Q: What does r²SCAN, quasi-harmonic to first order give for MnNi4 in I4/m?
A: The mean linear thermal expansion at 300 K by r2SCAN is 11.55 10⁻⁶/K, the mean linear thermal expansion from 300 to 1000 K by r2SCAN is 12.3 10⁻⁶/K, the mean Grüneisen parameter at 300 K by r2SCAN is 1.81 and the thermal pressure coefficient at 300 K by r2SCAN is 6.35 MPa/K.

Task: estimate the r²SCAN, quasi-harmonic to first order result for RhSi in Pnma.
Answer: mean linear thermal expansion at 300 K by r2SCAN 8.7 10⁻⁶/K, mean linear thermal expansion from 300 to 1000 K by r2SCAN 9.7 10⁻⁶/K, mean Grüneisen parameter at 300 K by r2SCAN 1.92 and thermal pressure coefficient at 300 K by r2SCAN 5.12 MPa/K